r2SCAN predicts that trigonal SrSbTeO₆ in P3̄1c, #163 has a slope of E_g versus pressure of 7.0 meV/GPa, a calculated volumetric deformation potential of the energy gap of -0.57 eV, a calculated volume deformation potential of the minimum direct band gap of -0.39 eV, a logarithmic volume derivative of the magnetic moment of -0.22 and an inverse volume compressibility of 81.3 GPa.

r²SCAN+rVV10 gives CuInGeSe4 in I-4 a slope of E_g versus pressure of 18.1 meV/GPa, a calculated volumetric deformation potential of the energy gap of -0.72 eV, a calculated volume deformation potential of the minimum direct band gap of -0.72 eV and an inverse volume compressibility of 40.0 GPa.